crystal; space group; case; method; remark; result; measured
Sb2Te3; No. 166; lead replacing antimony (Pb_Sb); a hydrogen-like model (on r2SCAN+rVV10's band mass); a hydrogen-like estimate; "EA − EV 0.00 eV; ionization energy of the deepest defect level, measured from the nearer band edge 0.00 eV"; -
AlGeY; No. 187; -; r2SCAN meta-GGA; -; "Ge 4p PDOS per atom integrated over occupied states 3.1; normalized first moment of the occupied Ge 4p projected density of states about EF -3.85 eV"; -
Cs2PO3F; Pnma; -; r2SCAN meta-GGA; -; "F 2p PDOS per atom integrated over occupied states 5.6; centre of gravity of the occupied F 2p states with respect to the top of the valence band -5.24 eV"; -
HfLaSn3; No. 194; -; r2SCAN meta-GGA; -; DOS at EF 0.25 per eV per atom; -
Al2SbY5; No. 140; -; r2SCAN meta-GGA; -; "Sb 5p PDOS per atom integrated over occupied states 3.8; normalized first moment of the occupied Sb 5p projected density of states about EF -3.16 eV"; -
AgSn3Te4; No. 139; -; r2SCAN+rVV10; -; "volume-normalized absorption cross section of a small nanosphere in water (400–700 nm) 11 μm²/μm³; volume-normalized absorption cross section of a small nanosphere in water (700–1350 nm) 2.9 μm²/μm³"; -
zinc-blende AlP; No. 216; -; HSE06 hybrid DFT; -; atomic volume 21 Å³/atom; -
Na2TlInO4; P2/m; -; r2SCAN shifted to the HSE06 gap; -; "refractive index along c* at a wavelength of 589 nm 2.00; refractive index n along [010] at λ = 589 nm 2.11; refractive index na at 589 nm 2.12"; -
ordered Ga0.75Al0.25N; No. 215; aluminum–gallium anti-site defect pair, charge: 0; r2SCAN meta-GGA; -; formation energy of a close antisite pair 0.00 eV; -
Ag2SeO3; P21/c; electrons; HSE06 + spin-orbit coupling; -; "Seebeck coefficient S at T = 600 K and doping concentration 1e+18 cm⁻³ -575 μV K⁻¹; Seebeck coefficient S at T = 600 K and doping concentration 1e+19 cm⁻³ -378 μV K⁻¹; Seebeck coefficient S at T = 600 K and doping concentration 1e+20 cm⁻³ -191 μV K⁻¹; Seebeck coefficient S at T = 600 K and doping concentration 1e+21 cm⁻³ -50 μV K⁻¹"; -
Sb2S3; C2/m; Sb vacancy, site 4i at 0.25 0 0.68; r2SCAN+rVV10 with HSE06 band edges; further charges may be stable; "transition level ε(3-/+) measured from the VBM 0.71 eV; transition level ε(3-/+) measured down from the CBM 1.05 eV"; -
Ag2HgSnTe4; No. 82; -; r2SCAN+rVV10; -; "volumetric mass density 6.51 g/cc; decomposition energy (negative if stable) 16 meV per atom; crystal binding energy relative to isolated atoms 2.71 eV per atom"; -
cubic NbC(100)/cubic LaSb(100) stack; -; -; r2SCAN+rVV10; -; "W_sep 1.12 J/m²; shortest interatomic distance across the interface 2.76 Å; contact potential difference Φ(NbC) − Φ(LaSb) -0.115 eV"; -
Au3SeTaTe3; No. 160; -; DFT-LDA; -; formation energy per atom -0.2 eV per atom; -
BaSrSn2S4; P2/m; -; r2SCAN meta-GGA; -; electron effective mass 0.30 m₀; -
U2SiO8·2H2O; No. 70; p-type conduction; r2SCAN + spin-orbit coupling; -; "Seebeck coefficient S at T = 900 K and doping concentration 1e+18 cm⁻³ 719 μV K⁻¹; Seebeck coefficient S at T = 900 K and doping concentration 1e+19 cm⁻³ 520 μV K⁻¹; Seebeck coefficient S at T = 900 K and doping concentration 1e+20 cm⁻³ 323 μV K⁻¹; Seebeck coefficient S at T = 900 K and doping concentration 1e+21 cm⁻³ 133 μV K⁻¹"; -
In2N4ScY; No. 25; -; SOGGA; without LO-TO splitting; highest optical phonon frequency at Γ 603 cm^-1; -
AgGaTe2; No. 140; -; DFT-LDA; -; theoretical energy gap 0.0 eV; AgGaTe2 (chalcopyrite, I-42d): band gap 1.32 eV (300 K)
F3P; No. 186; -; HSE06 with spin-orbit coupling; -; "HSE06 spin splitting at the conduction band minimum 0.000 meV; HSE06+SOC band gap 7.32 eV; VB-edge spin splitting Δv from HSE06 0.000 meV; coefficient of the k-linear term in the valence-band-edge spin splitting calculated with HSE06 0.01 eV Å; direct–fundamental bandgap difference ΔEg in HSE06 with SOC 0.16 eV; valley splitting at the valence band maximum (HSE06) 0.000 meV"; -
Cu5Ni2Ru; No. 12; -; WC; -; magnetic moment per atom 0.2 μ_B/atom; -
SrBi2O4; C2/m; Rh substituting for Bi (site 2 of 2), 1 in 8; DFT-LDA; -; "total magnetization of the cell 2 μB; largest on-site spin moment 1.155 μB"; -
orthorhombic CdF3K(100); -; terminated by 2 F, with K beneath, from the bulk band edges; r2SCAN meta-GGA; -; surface ionization potential 7.8 eV; -
Sr2MnHfS5; Cmc21; at 600 K; r2SCAN meta-GGA; -; "median speed of heat-carrying phonons along the lowest-κ direction 1.4 km/s; median lifetime of the phonons responsible for heat conduction along the hardest heat-flow direction 8.1 ps"; -
BaV12S16; Cm; -; r2SCAN meta-GGA; -; "principal component of the electric field gradient at the barium site 12.7 ×10²¹ V/m²; ηQ(Ba) 0.07; absolute value of the nuclear quadrupole coupling constant of barium 72.2 MHz; Ba NQR frequency ν_NQR (highest line) 36.1 MHz"; -